Computed values

Formula; Symmetry; Case; Method; Remark; Result; expt.
HgSeTeZn; R3m; -; DFT (r2SCAN); -; calculated HOMO-LUMO gap 0.110 eV; -
HgCH4; P21/m; -; r2SCAN+D4; -; "calculated density 4.64 g cm⁻³; energy above the lowest-energy combination of other phases 265 meV atom⁻¹"; -
hexagonal Laves phase Be2V; -; -; DFT (r2SCAN); -; "calculated density 3.94 g cm⁻³; energy above the lowest-energy combination of other phases -49 meV atom⁻¹; cohesive energy Ec 4.34 eV/atom; density of states at the Fermi level 0.53 per eV per atom"; density = 3.8 g/cm³
Co3Sc2Si; P6_3/mmc; -; DFT (r2SCAN); -; "calculated density 5.90 g cm⁻³; energy above the lowest-energy combination of other phases 14 meV atom⁻¹; cohesive energy Ec 5.00 eV/atom; density of states at the Fermi level 0.68 per eV per atom"; -
Li2HgGeTe4; I-42m; -; r2SCAN+rVV10; -; cell volume per atom 27.7 Å³/atom; -
VNbCN; P3m1; -; AM05; -; calculated bandgap 0.00 eV; -
NiPbY; Pnma; -; DFT (r2SCAN); -; enthalpy of formation -0.50 eV/atom; -
Sb2V; I4/mcm; double counting: fixed, kelvin: 600; PBEsol+DMFT at 600 K with a fixed double counting, paramagnetic; -; "band gap of the paramagnetic state from DMFT 0.0 eV; DMFT quasiparticle mass enhancement m*/mb 1.8; γ per formula unit (DMFT) 16.7 mJ/(mol K²); max. long-lived local moment mz (DMFT, PM phase) 1.0 Bohr magnetons; maximum DMFT instantaneous local moment √⟨m_z²⟩ 2.17 Bohr magnetons"; -
monoclinic ZrO2; P21/c; at 12 GPa; DFT (PBEsol); doubtful; mh* (harmonic average over directions) 1.418 m_e; -
wurtzite CdS; P6_3mc; at p = 1.5 GPa; PET-OMAD-S (machine-learned potential); -; bulk modulus B0 67 GPa; CdS (P63mc) at ambient pressure: bulk modulus = 62 GPa
CdZn2Sb2; P-3m1; -; LAK; -; density of states N(E) averaged over approximately EF ± 0.2 eV 0.222 states/eV per atom; -
Ge3Si2Sn; P3m1; neutral Ge(Si) (site 2 of 2), supercell size: 24 atoms; DFT (PBE); -; "mean radial displacement of the defect's first coordination shell (positive outward) 0.041 Å; greatest distance moved by any host atom 0.047 Å"; -
CdRb2SnTe4; I-42m; -; r2SCAN+rVV10; -; enthalpy of formation -0.80 eV/atom; -
Ag2In3; P-3m1; -; DFT (PBEsol); -; out-of-plane (c-axis) ρλ product 9.552 10⁻¹⁶ Ω m²; -
Mg2PdSb; F-43m; -; DFT (r2SCAN); -; net spin moment 0.00 Bohr magnetons per atom; -
3C-CSi; -; ε_biax = +2% in the (111) plane; DFT (PBEsol); -; total (electronic + ionic) dielectric constant 10.6; unstrained CSi (3C, F-43m): static permittivity = 9.7 (300 K)
Bi2PbTe4; -; ultrathin sheet, 2L, parallel, top-layer Te over bottom-layer Bi; hybrid DFT (HSE06); -; calculated lowest direct band-gap energy E_dir 1.143 eV; -
perovskite NdNiO3; Pnma; -; DFT (r2SCAN); 4f moments left out; net spin moment 0.20 Bohr magnetons per atom; -
LiPtSbY; F-43m; -; DFT (r2SCAN); -; net spin moment 0.00 Bohr magnetons per atom; -
F6HgKSn; P-1; -; r2SCAN, of the electrons alone, at long wavelengths; -; "refractive index (RI) 1.573; birefringence 0.191"; -
HgI2; Cmc21; -; rev-vdW-DF2; -; calculated density 6.37 g cm⁻³; density = 6.094 g/cm³ (β (yellow, orthorhombic))
TlScS2; P63/mmc; -; DD-r2SCANH with spin-orbit coupling; -; Eg^dir − Eg (DD-r2SCANH) 1.22 eV; -
Rb2NaRhF6; Fm-3m; -; DFT (r2SCAN); -; ε_elec from r2SCAN 2.32; -
BiS4Se2Y3; P2_1/m; -; r2SCAN+D4; -; "calculated density 4.47 g cm⁻³; energy above the lowest-energy combination of other phases 79 meV atom⁻¹"; -